Simulation summary

Crystal & Symmetry & Functional & Result \\
\hline
Ru2VSi & Fm-3m & PBE0 & volume of the conventional unit cell 204.0 Å³; number of atoms in the cell 16 \\
C9H20N2O4 & P21 & r2SCAN+rVV10 & cell volume 549.5 Å³; number of formula units Z 2 \\
cubic gallium nitride & - & DFT (LDA) & volume of the unit cell 89.33 Å³; number of atoms in the cell 8; volume per atom 11.17 Å³ \\
orthorhombic ordered W0.25Mo0.75Se2 & Imm2, no. 44 & GFN1-xTB (tight binding) & unit cell volume (24 atoms) 473.6 Å³ \\